crystal & symmetry & theory & magnetic moment per formula unit [μB] \\
\hline
orthorhombic Ti5V & Amm2, #38 & r2SCAN meta-GGA & 0.00 \\
orthorhombic MoCr2C & Cmcm, #63 & r2SCAN meta-GGA & 0.00 \\
monoclinic Ba2Cu2HfSe5 & C2/m, #12 & r2SCAN+rVV10 & 0.00 \\
Ca2P2S6 & P21/c & r2SCAN meta-GGA & 0.00 \\